{"formula": "FeSe", "sg": "Fm-3m", "xc": "r2SCAN+rVV10", "remark": "not the ground state", "net moment per formula unit [μB]": 3.64}
{"formula": "Cu(C2SO4F3)2·4H2O", "sg": "P-1", "xc": "r2SCAN+U+rVV10", "net moment per formula unit [μB]": 1.00}
{"formula": "europium aluminum sulfide (EuAl2S4)", "sg": "Cccm", "xc": "r²SCAN", "remark": "the magnetic order is undecided", "net moment per formula unit [μB]": 7.0}
{"formula": "Ir-Al compound Ir7Al", "sg": "P4/mmm", "xc": "r²SCAN", "net moment per formula unit [μB]": 0.00}
{"formula": "Ga2Se5", "sg": "Pnnm", "xc": "r2SCANh", "net moment per formula unit [μB]": 0.00}
{"formula": "MoRe2B", "sg": "Cmcm", "xc": "GGA-PBEsol", "net moment per formula unit [μB]": 0.00}
{"formula": "rubidium lithium iridium chloride (RbLiIrCl6)", "sg": "P312", "xc": "MVS", "net moment per formula unit [μB]": 1.00}
{"formula": "rubidium indium tin telluride (RbInSn2Te6)", "sg": "P1", "xc": "r2SCAN+rVV10", "net moment per formula unit [μB]": 0.00}
{"formula": "tungsten molybdenum oxide (WMoO6)", "sg": "P21", "xc": "r2SCAN+U+rVV10", "net moment per formula unit [μB]": 0.00}
{"formula": "Pu2Rh3As", "sg": "R-3m", "xc": "r²SCAN", "net moment per formula unit [μB]": 0.00}
{"formula": "cubic double perovskite Sr2AlNbO6", "xc": "HSE", "net moment per formula unit [μB]": 0.00}
{"formula": "cesium copper titanium telluride (Cs2Cu2TiTe4)", "sg": "P42/mcm", "xc": "GGA-PBE", "net moment per formula unit [μB]": 0.00}